Task: estimate the PBE result for CdZrS3 [#167].
Answer: unit cell volume (hexagonal axes, 30 atoms) 682.0 Å³

Task: estimate the vdW-DF-cx result for PtSe2 (platinum diselenide) [#194].
Answer: cell volume 125.3 Å³, number of atoms in the cell 6 and volume per atom 20.88 Å³

Q: What does r2SCAN give for RbWB3O8 [#1]?
A: The volume of the unit cell is 196.0 Å³ and the number of atoms in the cell is 13.

Q: What does r2SCAN give for B4CO4 [#9]?
A: The conventional cell volume (36 atoms) is 242.6 Å³.

Q: What does HSE06+D3 give for Rb2NbClF6 [#42]?
A: The volume of the unit cell (40 atoms) is 899.6 Å³ and the volume per atom is 22.49 Å³.

Task: estimate the PBEsol result for CsMgZn3As3 [#25].
Answer: unit cell volume 187.0 Å³ and number of formula units Z 1

Task: estimate the PET-OMat-S+D3(BJ) (machine-learned potential) result for In2Ga4As3Sb3 [P31m].
Answer: volume of the unit cell (Z = 1) 332.3 Å³

Task: estimate the r2SCAN result for Al2S3 [Pna21].
Answer: volume of the conventional unit cell (40 atoms) 730.1 Å³

Q: What does PBEsol give for DyCu3Ga2 [#191]?
A: The unit-cell volume is 92.89 Å³ and the number of atoms in the cell is 6.

Task: estimate the EAM (force field) result for Pt5Ag4 [#139].
Answer: volume of the unit cell (18 atoms) 275.0 Å³

Task: estimate the LDA result for NaZn2GaO4 [I-42m].
Answer: unit-cell volume (Z = 2) 189.0 Å³

Task: estimate the MS1 result for MgPd5Ag2 [I4/mmm].
Answer: cell volume 245.7 Å³ and number of atoms in the cell 16